Calculated properties

KBa2Os3O12 in R-3m by r²SCAN → calculated E_CBM − E_VBM in the gapped spin channel 0.46 eV
Ba3Sc2HfO9 in P-3m1 by r²SCAN → calculated E_CBM − E_VBM in the gapped spin channel 4.94 eV